First-principles data

According to r²SCAN, UCe4S5 (I4/m) has a net magnetic moment μ of 0.00 Bohr magnetons per atom.

According to r²SCAN+SOC, electrons in Ni3InN (Pm-3m) (remark: The undoped crystal's own electrons and holes change the coefficient by 10 μV/K or more up to 10²¹ per cm³ at 300 K, up to 10²¹ at 600 K and up to 10²¹ at 900 K, and the second set's often at heavier doping and lower temperature too. Those values, of which some even have their sign reversed, hang on the overlap, and on giving electrons and holes the same relaxation time. r2SCAN can close a real gap. HSE06 gives these bands no gap) has a thermopower at 600 K for a doping level of 1e+18 cm⁻³ of 13 uV/K, a thermopower at 600 K for a doping level of 1e+19 cm⁻³ of 13 uV/K, a thermopower at 600 K for a doping level of 1e+20 cm⁻³ of 13 uV/K and a thermopower at 600 K for a doping level of 1e+21 cm⁻³ of 10 uV/K.

According to r²SCAN+rVV10, 1T-HfS2 (P-3m1) has an atomic volume of 22.2 A^3/atom.

According to HSE06+SOC, conduction electrons in WScYO6 (P-31c) has a thermopower at 900 K for a doping level of 1e+18 cm⁻³ of -820 uV/K, a thermopower at 900 K for a doping level of 1e+19 cm⁻³ of -621 uV/K, a thermopower at 900 K for a doping level of 1e+20 cm⁻³ of -423 uV/K and a thermopower at 900 K for a doping level of 1e+21 cm⁻³ of -225 uV/K.